crystal; symmetry; system; method; remark; result; expt.
AgHgSI; #51; -; r2SCAN+D4; -; "minimum VB1–VB2 splitting over states near the VBM 0.00 eV; minimum eigenvalue of the hole effective-mass tensor 0.83 m₀; largest principal effective mass of holes 5.58 m₀; energy separation to the next band at the valence band maximum 0.29 eV"; -
TiAlN₂; #123; -; GGA-PBEsol; -; lowest zone-centre optic mode frequency (negative when imaginary) 283.2 cm^-1; -
m-gallium monotelluride; -; two-dimensional crystal, 2L; PBE0@PBE; -; valence band maximum below the vacuum level 5.54 eV; GaTe (C2/m): surface ionisation energy 4.95 eV
CaTaN₂; #194; -; r2SCAN+rVV10; -; calculated E_gap 0.00 eV; -
K₇Nb₆SbO₂₁; #166; -; r2SCAN meta-GGA; -; average volume per atom 12.7 A^3/atom; -
Ba₅Mn₃O₁₂; #166; -; r2SCAN+U; -; crystallographic density Dx 5.63 g/cc; -
Mn3Fe2Si3; P63/mcm; -; GGA-PBE; -; E_form -0.35 eV per atom; -
AgCrS₂ (silver chromium disulfide); #166; -; GGA-PBE; -; E_form -0.52 eV per atom; -
Eu2ScNbO6; C2/m; -; r2SCAN meta-GGA; -; E_form -3.40 eV per atom; -
PaTaTc₂; #225; -; GGA-PBEsol; -; "PBEsol temperature derivative of pressure at constant volume and 300 K 3.75 MPa/K; abs(mean αL) (PBEsol, 300 K) 6.0 ppm/°C"; -
RbRa2SbBr2; P-3m1; -; the RPA on the volume (on PBEsol's orbitals); -; RPA atomic volume 43.69 A^3/atom; -
BaRu2O6; P-31m; -; GGA-PBE; -; "crystallographic density Dx 5.28 g/cc; formation energy ΔEcp relative to the most competing phases -66 meV atom⁻¹; atomisation energy per atom 5.28 eV per atom"; -
Al₆P₄SbAs; #8; -; r2SCAN meta-GGA; without LO-TO splitting; highest phonon wavenumber at q = 0 (without LO–TO splitting) 439 cm^-1; -
CaYH₄; #123; -; GGA-PBEsol; -; "electron–phonon coupling constant times mean square phonon energy 1160 meV²; ω_log 33.8 meV"; -
Ni2GaSi3; P-4m2; -; GGA-PBEsol; -; "phonon-limited electrical resistivity at 300 K in the lowest-resistivity direction 6.81 μΩ·cm; ρ_max/ρ_min over crystal directions 1.08; phonon-limited electrical resistivity at 77 K from the Ziman formula 0.74 μΩ·cm; temperature coefficient of the phonon-limited resistivity at 300 K 0.40 % per K; Drude relaxation time at 300 K 19.2 fs; DFT-PBEsol intraband plasma frequency 6.04 eV"; -
La₅Te₄Br₂; #166; -; vdW-DF3-opt2; -; "crystallographic density Dx 6.15 g/cc; formation energy ΔEcp relative to the most competing phases 22 meV atom⁻¹; total DOS at the Fermi energy 0.72 per eV per atom"; -
NaAuO₂ (sodium aurate); #12; -; HSE06 hybrid DFT; -; "bulk modulus calculated with the HSE06 hybrid functional 66 GPa; elastic shear modulus μ at the HSE06 level 31 GPa; HSE06 Young's modulus 81 GPa"; -
ordered PbHf₀.₅Zr₀.₅O₃; #123; -; MACE-MPA-0 (machine-learned potential); -; average volume per atom 14.6 A^3/atom; -
Zn₃Te; #221; -; r2SCAN+rVV10, for the best-conducting or the mean polarisation; -; energy of the first plasmon for the polarisation of highest conductivity or averaged over polarisations 15.06 eV; -
ordered PdGe₀.₅Si₀.₅; #123; -; PET-OMat-S (machine-learned potential); -; E_form -0.32 eV per atom; -
Li₂MgBi₂; #164; -; r2SCAN+rVV10; -; "crystallographic density Dx 6.35 g/cc; formation energy ΔEcp relative to the most competing phases 193 meV atom⁻¹; atomisation energy per atom 2.32 eV per atom; total DOS at the Fermi energy 0.45 per eV per atom"; -
IO₃ (iodine trioxide); #148; -; r2SCAN meta-GGA; -; calculated E_gap 0.93 eV; -
LaNiPb; #194; -; r2SCAN meta-GGA; -; total magnetic moment per atom 0.21 μB per atom; -
ScAgO₂; #194; -; revTPSS; -; average volume per atom 14.0 A^3/atom; -